According to DFT (LDA), zirconium chromium silicide (Zr₄₈CrSi₁₅) in P1 has a unit-cell volume of 1247 Å³ and a number of atoms in the cell of 64. According to DFT-PBEsol, the La-Pt-Cu compound La₂PtCu₃ in Imm2 has a unit cell volume of 243.6 Å³ and a number of formula units Z of 2. According to DFT-r2SCAN, Y₆C₂N in C2/m has a volume of the conventional unit cell of 402.0 Å³ and a number of formula units Z of 2. According to optB88-vdW, 2H-stannic sulfide has a volume of the conventional unit cell (Z = 1) of 70.18 Å³.